{"formula": "Heusler Fe₂TiGa", "xc": "r2SCAN", "net moment [μB per formula unit]": 3.69}